DFT results

Task: estimate the r2SCAN result for NpRbO3 (Pm-3m).
Answer: distance to the convex hull 53 meV atom⁻¹, cohesive energy Ec 5.67 eV atom⁻¹, density of states at the Fermi level 0.11 per eV per atom, unrenormalised electronic heat capacity coefficient 1.30 mJ/(mol K²), mass per unit volume 7.69 g cm⁻³ and energy of formation including the spin-orbit interaction -2.982 eV atom⁻¹

Task: estimate the r2SCAN+rVV10 result for BiSc4SbTe2 (P2/m).
Answer: distance to the convex hull 38 meV atom⁻¹, cohesive energy Ec 4.57 eV atom⁻¹, density of states at the Fermi level 0.54 per eV per atom, unrenormalised electronic heat capacity coefficient 10.24 mJ/(mol K²), mass per unit volume 6.21 g cm⁻³ and energy of formation including the spin-orbit interaction -1.159 eV atom⁻¹